{"compound": "cubic KMgF3(100)/orthorhombic Zn2SnO4(001) [spinel (100)]", "method": "r²SCAN+rVV10", "work of separation [J/m²]": 0.822, "shortest distance across [Å]": 2.05, "interface dipole [eV]": -0.118}
{"compound": "tetragonal BaTiO3(210)/rhombohedral RbHoSe2(10-14)", "method": "r²SCAN+rVV10", "work of separation [J/m²]": 1.40, "shortest distance across [Å]": 2.25, "interface dipole [eV]": -0.159}
{"compound": "tetragonal CuInSe2(101)/tetragonal CdSiAs2(101)", "method": "r²SCAN+rVV10", "work of separation [J/m²]": 0.75, "shortest distance across [Å]": 2.57, "interface dipole [eV]": 0.09}
{"compound": "IrSi(010) with a Ni(111) overlayer", "method": "r²SCAN+rVV10", "remark": "this method failed its lab check", "work of separation [J/m²]": 4.12, "work of adhesion (at most twice the metal's surface energy) [J/m²]": 4.12, "contact angle [degrees]": 48}
{"compound": "Fm-3m HfB12(111) on P-31m Ta2N(0001)", "method": "r²SCAN+rVV10", "work of separation [J/m²]": 8.59, "shortest distance across [Å]": 2.38, "contact potential [eV]": 1.22}
{"compound": "cubic Si(100)/hexagonal SrAgP(10-10)", "method": "r²SCAN+rVV10", "work of separation [J/m²]": 1.76, "shortest distance across [Å]": 2.28, "interface dipole [eV]": 1.08}
{"compound": "L12 ScRh3(111)/hexagonal BeO(0001)A", "method": "r²SCAN+rVV10", "remark": "this method failed a lab check: work of separation", "work of separation [J/m²]": 2.03}
{"compound": "orthorhombic ScSi(010)/hexagonal Hf(0001), fit 2", "method": "r²SCAN+rVV10", "work of separation [J/m²]": 2.64, "shortest distance across [Å]": 2.85, "contact potential [eV]": -1.90}
{"compound": "orthorhombic Ca3GeO(121)/cubic Ge(110)", "method": "r²SCAN+rVV10", "work of separation [J/m²]": 1.71, "shortest distance across [Å]": 2.33}
{"compound": "tetragonal BaWO4(001)/cubic RuS2(100)", "method": "r²SCAN+rVV10", "work of separation [J/m²]": 1.22, "shortest distance across [Å]": 2.25, "interface dipole [eV]": -1.01}
{"compound": "tetragonal Ga2Te5(121)/monoclinic Sb2AsS2(20-1)", "method": "r²SCAN+rVV10", "work of separation [J/m²]": 0.375, "shortest distance across [Å]": 2.61, "interface dipole [eV]": 0.314}
{"compound": "Pm-3m VIr3(111) on Fm-3m Pt(111)", "method": "r²SCAN+rVV10", "work of separation [J/m²]": 5.27, "shortest distance across [Å]": 2.67, "contact potential [eV]": -0.500}
{"compound": "hexagonal CuS(0001)/bcc W(100), fit 2", "method": "r²SCAN+rVV10", "work of separation [J/m²]": 4.54, "shortest distance across [Å]": 2.26, "contact potential [eV]": -0.733}
{"compound": "RuSi(110) with a Cu(111) overlayer", "method": "r²SCAN+rVV10", "work of separation [J/m²]": 3.20, "work of adhesion (at most twice the metal's surface energy) [J/m²]": 3.20, "contact angle [degrees]": 44, "spacing [Å]": 2.14}
{"compound": "Im-3m Li(110) on Cmcm TaB(010)", "method": "r²SCAN+rVV10", "work of separation [J/m²]": 2.49, "shortest distance across [Å]": 2.33, "contact potential [eV]": -1.13}
{"compound": "orthorhombic LaFeO3(110)/orthorhombic AlInN2(010) [wurtzite (10-10)]", "method": "r²SCAN+rVV10", "work of separation [J/m²]": 1.62, "shortest distance across [Å]": 2.03, "interface dipole [eV]": -0.66}